Calculated properties

Q: What does DFT-PBEsol give for a neutral Ag-on-Zn antisite (AgZn) (next to 2 Ag, 1 La and 11 Zn) in triclinic LaAg2Zn10 (space group P-1) (26-atom cell, chemical potentials of the pure elements)?
A: The defect formation energy is 0.11 eV.

Q: What does DFT-r2SCAN give for the tetragonal SrCa2Au (110) surface (space group P4mm) (film thickness 8.0 Å)?
A: The work function is 2.69 eV.

Q: What does DFT-r2SCAN give for tetragonal La2Ni3PdP4 (space group P-4m2)?
A: The unscreened plasma energy of free electrons is 3.54 eV, the least unscreened plasma energy over polarisations is 2.66 eV, the lowest plasmon is 16.36 eV, the sunlight absorbed by an opaque piece is 48 %, the daylight through a 10 nm film is 32 % and the width of hyperbolic range is 0.00 eV.

Task: estimate the r²SCAN with HSE06 band edges result for Si incorporated on the P sublattice (SiP) in monoclinic SrCa4P8 (space group C2/m) (4i site at (0.45, 0, 0.34)) (remark: further charges may be stable).
Answer: transition level above valence band (+1/-1) 0.12 eV and transition level below conduction band (+1/-1) 1.75 eV

Task: estimate the DFT-r2SCAN result for V12RuGe3 (space group Pmmm).
Answer: plasma frequency 2.22 eV, rms Fermi velocity 1.69 ×10⁵ m/s, resistivity times mean free path 18.7 ×10⁻¹⁶ Ω m², lowest plasma frequency 2.04 eV, highest plasma frequency 2.32 eV and resistivity times mean free path along best axis 16.5 ×10⁻¹⁶ Ω m²

Q: What does DFT-r2SCAN give for cubic CaRhCu4 (space group F-43m)?
A: The permittivity at 633 nm (ε1) is -9.7 and the permittivity at 633 nm (ε2) is 20.

Q: What does r²SCAN+U give for monoclinic CeCrBO5 (space group C2/c)?
A: The hole mass (along c) is 1.4 m_e, the hole mass (along b) is 21 m_e and the hole mass (normal to the bc plane) is 35 m_e.

Task: estimate the r²SCAN+rVV10 result for Ba2Np3S8 (space group C2/m).
Answer: magnetisation 0.27 T

Q: What does a learned potential give for a-Si0.47Ta0.43Al0.1O1.198N0.645?
A: The density is 5.085 g/cm³, the number density is 71.393 atoms/nm³ and the mean coordination of the cations is 4.539.

Q: What does r²SCAN+rVV10 give for BaAs2S4 (space group Cc)?
A: The energy above hull is 58 meV/atom, the cohesive energy is 3.80 eV/atom and the density is 3.66 g/cm³.

Q: What does DFT-r2SCAN give for tetragonal ordered Mg0.8Zn0.2Ga (space group P4/mmm)?
A: The unscreened plasma energy of free electrons is 9.38 eV, the least unscreened plasma energy over polarisations is 8.08 eV, the lowest plasmon is 13.37 eV, the plasmonic quality −ε1/ε2 at 633 nm is 3.6, the sunlight absorbed by an opaque piece is 12 % and the daylight through a 10 nm film is 29 %.

Q: What does DFT-r2SCAN give for orthorhombic CaCo2Ga5 (space group Immm)?
A: The energy of formation is -0.27 eV per atom.

Q: What does DFT-r2SCAN give for rhombohedral Mg2Al3VS8 (space group R-3m)?
A: The net moment is 0.00 μB per atom.

Task: estimate the DFT-r2SCAN result for monoclinic RhV2Se4 (space group C2/m).
Answer: elastic constant (C46) 4.9 GPa

Task: estimate the DFT-HSE06 result for N_i migration in zinc-blende indium monophosphide (neutral, unpaired electrons: 1) (remark: In r2SCAN, at the highest saddle, a mostly filled level lies 0.20 eV above the host's conduction edge, so with that method's gap the defect may not hold this charge there).
Answer: migration barrier (in all three dimensions) 1.44 eV

Task: estimate the r²SCAN+rVV10 shifted to the HSE06 gap result for CsYTe4 (space group P4/nbm).
Answer: calculated onset above band gap 1.27 eV, onset of direct absorption at 10 per μm 2.03 eV, direct absorption at 589 nm 11 per μm and efficiency of an ideal solar cell 0.5 μm thick by direct absorption 5.6 %